DFT results

SnGe3 (space group P-4m2) by OFR2 -> formation energy 0.04 eV per atom
Pb₂SeBr₂ (space group R3̄m) by r2SCAN+rVV10 -> formation energy -0.87 eV per atom
Nb₈Mo₂Co₂Pt₃ (space group Pm) by r2SCAN -> formation energy -0.29 eV per atom
Ti₄C₃O (space group R3̄m) by r2SCAN -> formation energy -1.47 eV per atom
Cr₂Pd₈As (space group Immm) by r2SCAN -> formation energy -0.18 eV per atom
Fe₃Pd₅ (space group Cmmm), spins ferromagnetic by r2SCAN -> formation energy -0.14 eV per atom
ε-TeI₄ by r2SCAN+D3 -> formation energy -0.12 eV per atom; vs expt.: TeI4 (phase not stated): formation enthalpy = -42.16 kJ/mol (298.15 K, e.m.f.)
Sc₂Pd₃Sn (space group P3̄m1) by r2SCAN -> formation energy -0.89 eV per atom
K₂Th(BO₃)₂ (space group R3̄m) by r2SCAN -> formation energy -2.90 eV per atom
Na₂LaInTe₄ (space group P2/m) by PBEsol -> formation energy -0.90 eV per atom
rock-salt KF by B3LYP -> formation energy -2.94 eV per atom; vs expt.: formation enthalpy = -134.5 kcal/mol, or -2.916 eV/atom (298 K)
BaAu₂In (space group Pnma) by r2SCAN -> formation energy -0.68 eV per atom
ordered Y₂Ga₀.₅Al₀.₅ (space group C2/c) by r2SCAN -> formation energy -0.36 eV per atom
YMg₁₄Ni (space group Amm2) by r2SCAN -> formation energy 0.02 eV per atom
YSn (space group Cmcm) by r2SCAN -> formation energy -0.87 eV per atom
Ca₃MoO₅ (space group Cc) by HSE06 -> formation energy -2.64 eV per atom
Ta₂Ni₃Ge (space group P6₃/mmc) by r2SCAN -> formation energy -0.36 eV per atom
PbSnO4 (space group P3121) by r2SCAN -> formation energy -1.04 eV per atom
Ni₂ZnGaGe₂ (space group R3m) by r2SCAN -> formation energy -0.21 eV per atom
Ni2Ge (space group Pnma) by r2SCAN -> formation energy -0.26 eV per atom; vs expt.: formation enthalpy = -26.3 kcal/mol (298 K)
MgPdZn₂ (space group I4/mmm) by r2SCAN -> formation energy -0.44 eV per atom
ordered Mg₀.₇₅Hg₀.₂₅As₄ (space group C2) by r2SCAN -> formation energy -0.21 eV per atom
cubic SiB₆ by r2SCAN+D3 (remark: D3 may have made this false) -> formation energy 0.51 eV per atom; vs expt.: SiB6 (phase not stated): formation enthalpy = -117 kJ/mol
Ra2Cu2CmNbO8 (space group P4/mmm) by r2SCAN -> formation energy -2.50 eV per atom
Ti₂ZnPb (space group P4/mmm) by PET-MAD-S 1.6 (machine-learned potential) -> formation energy -0.13 eV per atom
Sr2CuZn7 (space group P-4m2) by r2SCAN -> formation energy -0.20 eV per atom
BiCu₄O₄ (space group P1) by r2SCAN+rVV10 -> formation energy -0.76 eV per atom
zircon-type ScPO₄ by r2SCAN -> formation energy -3.16 eV per atom
BaMnPuSe₄ (space group P2₁/m) by r2SCAN+rVV10 -> formation energy -1.62 eV per atom
Sr₃B₆O₁₁F₂ (space group P2₁) by r2SCAN -> formation energy -3.05 eV per atom
TiCu2 (space group P4/nmm) by r2SCAN+rVV10 -> formation energy -0.06 eV per atom
CaC2 (space group R-3m) by r2SCAN -> formation energy 0.17 eV per atom; vs expt.: CaC2 (C11, I4/mmm): formation enthalpy = -59.8 kJ/mol (298 K)